DFT results

With DFT-PBEsol, we obtain for MnGe4SSe4 (R3m) (remark: not the ground state) a net moment of 5.00 μB per formula unit.
With DFT (r2SCAN), we obtain for CrHf3S6 (R-3, rhombohedral) a net moment of 0.00 μB per formula unit.
Calculations on MnCoAl2 (P4/mmm, tetragonal) with WC yield a net moment of 1.5 μB per formula unit.
Calculations on Co4Cu3Al7 (P3m1, trigonal) with DFT (r2SCAN) (remark: another spin order may be lower) yield a net moment of 4.31 μB per formula unit.
With vdW-DF-cx, we obtain for BTe (R-3m, rhombohedral) a net moment of 0.00 μB per formula unit.
With DFT (r2SCAN), we obtain for ZrTiNi2 (Amm2, orthorhombic) a net moment of 0.00 μB per formula unit.
With DFT (r2SCAN), we obtain for Nb2S3 (Pnma, orthorhombic) a net moment of 0.00 μB per formula unit.
With DFT (r2SCAN), we obtain for V2Ni9Ga (P4/mmm, tetragonal) a net moment of 0.89 μB per formula unit.
With DFT (r2SCAN), we obtain for Li2Fe3Ni9SiP6 (P-6, hexagonal) a net moment of 6.38 μB per formula unit.
With DFT (LDA), we obtain for Sr2CoPO6 (Fm-3m) (remark: another spin order may be lower) a net moment of 4.0 μB per formula unit.
Calculations on full-Heusler FeCo2Ge with rSCAN yield a net moment of 6.01 μB per formula unit.
With DFT-PBEsol, we obtain for Rh3In5AlTe (Fmm2, orthorhombic) a net moment of 0.00 μB per formula unit.
With DFT-PBEsol, we obtain for CaAu2Cd5 (Immm, orthorhombic) a net moment of 0.00 μB per formula unit.
With DFT (r2SCAN), we obtain for CaHo3Ni4B16 (Pm, monoclinic) (remark: 4f moments left out) a net moment of 0.00 μB per formula unit.
With hybrid DFT (HSE06), we obtain for Rb16B8O21 (P1, triclinic) a net moment of 0.00 μB per formula unit.
With r2SCAN+SOC, we obtain for Ti2CoH2 (I4/mmm, tetragonal) (remark: another spin order may be lower) a net moment of 0.99 μB per formula unit.